Calculated properties

We ran DFT (PBE) on PtCo2Fe3 (No. 10) (remark: another spin order may be lower) and found that its magnetic moment is 12.35 μB per formula unit.